DFT results

With r2SCAN, we obtain for PtPd6Ag (space group Fm-3m) a λ of 0.321 and an electron mean free path at room temperature of 7.162 nm.

With PBEsol, we obtain for Ru2IrNi2Al5 (space group P4mm) (-3% uniaxial strain along [100]) a λ of 0.260 and an electron mean free path at room temperature of 11.64 nm.

With r2SCAN, we obtain for orthorhombic GaNi4Hf (space group Cmmm) a λ of 0.294 and an electron mean free path at room temperature of 7.026 nm.

Calculations on trigonal In3CuCo (space group P3m1) ((11-20)-plane biaxial strain: +1%) with r2SCAN yield a λ of 0.160 and an electron mean free path at room temperature of 16.52 nm.

With r2SCAN, we obtain for orthorhombic MoTaSi (space group Ima2) a λ of 0.738 and an electron mean free path at room temperature of 2.504 nm.